| Crystal | Symmetry | Case | Method | Dilute heat of solution of In [eV] | Solution enthalpy ΔH_sol of In at the solid solubility limit [eV] | Relaxation volume of the In solute [Å³] |
|---|---|---|---|---|---|---|
| monoclinic Hf2Ti2N3 | C2/m, no. 12 | isolated In impurity | DFT (r2SCAN) | 3.64 | 3.94 | 2.5 |